First-principles data

RhThSb (space group F-43m, #216)
functional: r2SCAN+rVV10
energy spacing of the two uppermost valence bands: 0.00 eV

ordered Rb0.5K0.5Cl (space group R-3m, #166)
functional: r2SCAN+rVV10
energy spacing of the two uppermost valence bands: 0.00 eV

TiBaPoO6 (space group P-31c, #163)
functional: r²SCAN
energy spacing of the two uppermost valence bands: 0.00 eV

C14H20O6 (space group P-1)
functional: r2SCAN+rVV10
energy spacing of the two uppermost valence bands: 0.22 eV